Calculated properties

| Compound | Symmetry | Theory | Result |
|---|---|---|---|
| Co1 Mn14 Ru1 | No. 123 | r²SCAN | unit cell volume (16 atoms) 170.4 Å³ |
| Ga3 In1 O6 | No. 8 | SevenNet-l3i5 (machine-learned potential) | unit cell volume 237.8 Å³; number of formula units Z 2; volume per atom 11.89 Å³ |
| Mg3 O4 Zn1 | No. 15 | RPBE | unit cell volume 325.5 Å³; number of formula units Z 4 |
| La1 Mo1 N3 | No. 15 | r²SCAN | unit cell volume (40 atoms) 653.6 Å³ |